Formula & Symmetry & System & Theory & VBM depth below vacuum [eV] \\
\hline
(111) monoclinic Ba$_2$LaNbO$_6$ surface & C2/m, No. 12 & terminated by O over O and O, from the bulk band edges & DFT-HSE06 & 6.23 \\
(101) orthorhombic Rb$_2$CdZn$_2$GeTe$_6$ surface & P2$_1$2$_1$2$_1$, No. 19 & - & DFT-r2SCAN & 4.72 \\
spinel MnCr2S4 & Fd-3m & (311) surface & DFT-r2SCAN & 5.48 \\
(1$\bar{1}$0) triclinic Cs$_4$B$_9$S$_9$ surface & P$\bar{1}$, No. 2 & terminated by S over Cs, from the bulk band edges & DFT-HSE06 & 5.51 \\